DFT results

compound	symmetry	case	method	remark	result	experimental value
CrPt	No. 51	-3% biaxial strain in the (001) plane	LDA	-	DOS within ~0.4 eV of E_F 1.012 states/eV per atom; highest spin moment of any atom 1.866 μ_B	unstrained CrPt (CuAu (L1_0) type, P4/mmm): ordered moment = 2.24 μB (for Cr, 298 K, neutron diffraction)
Bi₆IrO₁₂	No. 148	-	r²SCAN	-	shear modulus μ 26.4 GPa; tensile modulus 71.0 GPa; Poisson's ratio (μ) 0.35; ρ 9.44 g cm⁻³; bulk modulus under hydrostatic loading 74.5 GPa; universal anisotropy 3.5	-
MnSb(10-11) deposited on hexagonal MoTe₂(0001)	-	-	r2SCAN+rVV10	this method failed a lab check: work of separation	work of interfacial separation 0.64 J/m²	-
MnRuO₄	No. 109	-	r2SCAN+U	-	K_0 238 GPa	-
Sc₂HfC₂	No. 166	-	r²SCAN	-	real part of the dielectric function at 633 nm 5.8; imaginary dielectric function ε_2(633 nm) 7.6	-
CaFeAgP	P4/nmm	-	r²SCAN	-	Fermi-level DOS projected onto Ca 3d orbitals (per eV per Ca atom) 0.33; Fermi-level DOS projected onto Fe 3d orbitals (per eV per Fe atom) 0.68; Fermi-level DOS projected onto Ag 4d orbitals (per eV per Ag atom) 0.026; Fermi-level DOS projected onto P 3p orbitals (per eV per P atom) 0.12	-
Ta6InSn	Pm-3	-	SevenNet-l3i5 (machine-learned potential)	without LO-TO splitting	maximum zone-center phonon frequency (no LO-TO splitting) 174 cm-1	-
AgCuIn₂S₄	No. 121	electrons	r2SCAN + spin-orbit coupling	The undoped crystal's own electrons and holes change the coefficient by 10 μV/K or more up to 10¹⁸ per cm³ at 600 K and up to 10¹⁹ at 900 K, and the second set's often at heavier doping and lower temperature too. Those values hang on the gap, and on giving electrons and holes the same relaxation time. r2SCAN usually makes a gap too narrow. HSE06 gives these bands a gap of 1.09 eV	Seebeck coefficient (1e+18 cm⁻³ doping, 600 K) -213 μV K⁻¹; Seebeck coefficient (1e+19 cm⁻³ doping, 600 K) -135 μV K⁻¹; Seebeck coefficient (1e+20 cm⁻³ doping, 600 K) -52 μV K⁻¹	-
Li4Ag4Cd3	Immm	-	r²SCAN	-	volume 17.3 Å^3/atom	-
La₂OSe₂	No. 72	-	r²SCAN	-	bandgap pressure coefficient α_P -29.8 meV/GPa; computed band gap volume deformation potential 2.13 eV; computed slope of the minimum direct gap vs. ln(V/V_0) 2.09 eV; bulk modulus under hydrostatic loading 71.5 GPa	-
SrTi3Bi4	Fmmm	-	r2SCAN+rVV10	-	average QTAIM atomic volume of Sr 20.2 Å³; average QTAIM atomic volume of Ti 13.3 Å³; average QTAIM atomic volume of Bi 34.8 Å³	-
Zr₈Co₄SnSb₃	No. 8	-	PBEsol	-	ρ 7.819 g cm⁻³; average distance from each atom to its closest neighbor 2.609 angstrom; unit cell dimension a 11.28 angstrom; b 7.458 angstrom; unit cell dimension c 7.966 angstrom; conventional unit cell angle β 113.3 degrees	-
SrEu(CN₂)I₂	No. 8	-	r²SCAN	-	effective density of states in the valence band at 300 K 3e+21 cm^-3; VB1–VB2 splitting in the spin channel of the VBM 0.00 eV; absolute energy difference between the majority- and minority-spin VBMs 2.97 eV	-
2D heterostructure SnSe₂/MoSi₂N₄	-	-	r2SCAN+rVV10 with HSE06 band edges	this method failed a lab check: barrier for holes	VBO (MoSi₂N₄ − SnSe₂) 0.506 eV	-
La5Rh3In2	I213	-	r²SCAN	-	electron occupation of the 5d subshell per lanthanum atom 2.1; lanthanum 5d band centre (filled states only, Fermi level at zero) -2.03 eV; electron occupation of the 4f subshell per lanthanum atom 0.2; lanthanum 4f band centre (filled states only, Fermi level at zero) -1.79 eV; electron occupation of the 4d subshell per rhodium atom 8.3; rhodium 4d band centre (filled states only, Fermi level at zero) -2.59 eV	-
V₃Al₂N	No. 213	-	r²SCAN	-	V_zz(V) 4.80 ×10²¹ V/m²; V-site field-gradient asymmetry parameter 0.27; magnitude of the V quadrupole coupling constant 6.03 MHz; highest V NQR frequency 1.28 MHz; V_zz(Al) -0.72 ×10²¹ V/m²; Al-site field-gradient asymmetry parameter 0.00	-
Mg₂AlSn	No. 139	-	r²SCAN	-	unscreened intraband plasma energy 8.83 eV; lowest of the three principal unscreened plasma energies 7.83 eV; lowest volume plasmon energy E_p 13.21 eV; plasmonic quality factor −ε_1/ε_2 at 633 nm 0.82; absorptance averaged over the solar spectrum in the opaque limit 21 %; daylight transmittance of a 10 nm film 13 %	-
AlB5N3As3	Amm2	-	rev-vdW-DF2	-	volume 13.3 Å^3/atom	-
Li₄Ca₃Si₂N₆	No. 12	holes	HSE06 + spin-orbit coupling	-	maximum PF/τ at 300 K 13 ×10¹⁰ W/(m K² s); maximum PF/τ at 600 K 29 ×10¹⁰ W/(m K² s); maximum PF/τ at 900 K 39 ×10¹⁰ W/(m K² s)	-
K₇Au₅O₂	No. 71	-	r²SCAN	-	Au–O nearest-neighbor distance 2.01 angstrom; K–O nearest-neighbor distance 2.54 angstrom; K–Au nearest-neighbor distance 3.26 angstrom; nearest-neighbour spacing d(Au–Au) 3.36 angstrom	-
chalcopyrite LiAlTe₂	-	-	a thermal average over PBEsol's bands (fitted to HSE06's, with spin-orbit coupling)	-	electron conductivity mass m*_c from the HSE06 band structure 0.426 m0	-
Sr₂Al₂O₅	No. 12	-	HSE06+BSE	-	n at 589 nm including e–h interaction 1.921	-
TmCo₃B₂	No. 191	-	r²SCAN	-	R at λ = 450 nm 46 %; R at λ = 550 nm 49 %; R at λ = 633 nm 57 %; R at λ = 650 nm 57 %	-
Sc₂GeTe₄	No. 166	neutral Ge vacancy defect (Vac(Ge))	r2SCAN+rVV10	-	M_tot(with vacancy) − M_tot(pristine) 0.00 μ_B	-
BaAgB₃S₆	No. 9	-	r²SCAN	signs depend on the cell's orientation	second-order non-linear optical coefficient d11 -15.4 pm/V; second-order non-linear optical coefficient d12 7.27 pm/V; second-order non-linear optical coefficient d13 -2.81 pm/V; second-order non-linear optical coefficient d31 -2.20 pm/V; second-order non-linear optical coefficient d32 -1.47 pm/V; second-order non-linear optical coefficient d33 1.30 pm/V	-
BiOSe	No. 139	-	HSE06 + spin-orbit coupling	-	intrinsic electrical conductivity in the a direction divided by the relaxation time at 600 K 0.0065 ×10¹⁸ per Ω m s; intrinsic electrical conductivity in the a direction divided by the relaxation time at 900 K 0.19 ×10¹⁸ per Ω m s; ratio of c-axis electrical conductivity to relaxation time at 600 K without doping 0.0016 ×10¹⁸ per Ω m s; ratio of c-axis electrical conductivity to relaxation time at 900 K without doping 0.054 ×10¹⁸ per Ω m s	-
TbRuAsO	No. 129	electrons	HSE06	-	Seebeck coefficient (1e+18 cm⁻³ doping, 600 K) 2 μV K⁻¹; Seebeck coefficient (1e+19 cm⁻³ doping, 600 K) 2 μV K⁻¹; Seebeck coefficient (1e+20 cm⁻³ doping, 600 K) 3 μV K⁻¹; Seebeck coefficient (1e+21 cm⁻³ doping, 600 K) 6 μV K⁻¹	-
β-GaS	-	S vacancy defect (Vac(S))	r2SCAN+rVV10 with HSE06 band edges	further charges may be stable	ZPL for capture of a valence-band hole (initial charge state -1) 1.69 eV; relaxation energy E_rel (hole capture, initial charge -1) 0.43 eV; mean phonon energy of the q → q + 1 hole-capture transition with q = -1 24 meV; lower limit on the Huang–Rhys factor for hole capture by a center of charge -1 18.4; vertical emission energy for radiative hole capture by the -1 state 1.26 eV	-
Na3La2UTe6	C2/m	-	r2SCAN+rVV10	-	convex hull distance ΔE_hull 1 meV/atom; energy of cohesion 4.22 eV atom⁻¹; ρ 5.54 g cm⁻³; formation energy E_f calculated with spin–orbit coupling (SOC) -1.466 eV atom⁻¹	-
C₁₀H₂₄As₂O₄	No. 12	-	HSE06+BSE	-	binding energy of the lowest Q = 0 exciton 2.564 eV	-
BaBiBSe₄	No. 12	-	r2SCAN+rVV10	-	convex hull distance ΔE_hull 29 meV/atom; energy of cohesion 4.05 eV atom⁻¹; ρ 5.70 g cm⁻³; formation energy E_f calculated with spin–orbit coupling (SOC) -0.892 eV atom⁻¹	-
A15 Mo₃Ge	No. 223	substitutional Nb on the Mo site (Nb(Mo)), 1 in 24	PBEsol	-	energy of substitution -0.51 eV	-